Calculated properties

1. CuTiZn (P63/mmc): TM electronic density of states near the Fermi level (within about 0.2 eV) 0.643 states/eV per atom